[r2SCAN] IrCuS4 (P2_1/c): ε1 at 633 nm = 5.2, imaginary part of the dielectric function at 633 nm = 13
[HSE06] MnSn2Se3S3 (Cm), biaxially strained by +1.5% in the (001) plane: highest spin magnetic moment among all atomic sites = 3.748 μ_B
[r2SCAN] InPt2CaSi (P4/nmm): ρλ along the worst axis = 20.0 ×10⁻¹⁶ Ω m²
[r2SCAN] BiY2Li3Se6 (C2/m): density of states effective mass for electrons = 1.2 mₑ, conduction band effective density of states Nc at room temperature = 3.2e+19 per cm³, energy separation between the two lowest conduction bands = 0.16 eV, effective mass (holes) = 1.0 mₑ, mh* (DOS) = 3.1 mₑ, hole effective density of states (Nv) at room temperature = 1.3e+20 per cm³